Crystal	Symmetry	Functional	Result
RbGeBi	P6₃mc	r2SCAN+D3(BJ)	unit cell volume (6 atoms) 214.0 Å³; volume per atom 35.66 Å³
K2TiBr6	P21/c	r2SCAN+rVV10	unit cell volume (18 atoms) 544.3 Å³
Cd₃Bi₂S₂Cl₈	C2/m	SevenNet-l3i5+D3(BJ) (machine-learned potential)	unit cell volume (30 atoms) 786.9 Å³; volume per atom 26.23 Å³
In₄Ga₄S₃Se₅	Pm	LDA	unit cell volume 399.7 Å³; number of formula units Z 1; volume per atom 24.98 Å³
BaYPdNiO₅	P4mm	SOGGA	unit cell volume (9 atoms) 112.5 Å³
Ta₂Cu₃	I4/mmm	OFR2	unit cell volume 139.7 Å³; number of atoms in the cell 10
MoZr₂C₂N	P3m1	PBEsol	unit cell volume (6 atoms) 69.63 Å³
WV2ReS8	Pmm2	rev-vdW-DF2	unit cell volume (12 atoms) 207.3 Å³
Sc₃HfO	Pm3̄m	PBEsol	unit cell volume 88.15 Å³; number of formula units Z 1
Ni3Sn4	C2/m	vdW-DF-cx	unit cell volume (14 atoms) 246.4 Å³
WAsBr	Pm	r2SCAN+D3(BJ)	unit cell volume 254.4 Å³; number of formula units Z 4; volume per atom 21.20 Å³
K2PtI6	Fm-3m	PET-OMat-S (machine-learned potential)	unit cell volume 1483 Å³; number of atoms in the cell 36; volume per atom 41.20 Å³